Within HSE06 hybrid DFT, WMgSrBaO6 in F-43m is found to have a unit cell volume of 514.3 Å³ and a number of formula units Z of 4.
Within r2SCAN meta-GGA, SnIrZr in P-62m is found to have a unit cell volume (Z = 3) of 173.5 Å³ and a volume per atom of 19.28 Å³.
CaIn2PbIBr5 in P1 was studied in DFT (PBEsol), where its unit cell volume equals 365.3 Å³, its number of formula units Z equals 1 and its volume per atom equals 36.53 Å³.
Ni2Mo3O11 in P-1 was studied in r²SCAN+U+rVV10, where its unit cell volume equals 389.1 Å³, its number of atoms in the cell equals 32 and its volume per atom equals 12.16 Å³.
InSn in C2/m was studied in r2SCAN meta-GGA, where its unit cell volume (4 atoms) equals 107.5 Å³.
Within r²SCAN+U+rVV10, FeNiK2Cl6 in P2_1/c is found to have a unit cell volume (Z = 2) of 451.8 Å³.
Within DFT (PBE), TiSi2N4 in I-42d is found to have a unit cell volume (Z = 4) of 299.8 Å³.
TiHf2Mg in P4/mmm was studied in r2SCAN meta-GGA, where its unit cell volume (4 atoms) equals 84.08 Å³.